Formula  Symmetry  Method  K$_0$ [GPa]
MnPd$_6$Rh  C2/m  DFT (r2SCAN)  177
BaLaMnO$_4$  I4mm  r²SCAN+U  118
Au$_2$Er$_2$Sn  P4$_2$/mnm  DFT (r2SCAN)  93
LaLiO$_{12}$P$_4$  C2/c  DFT (r2SCAN)  55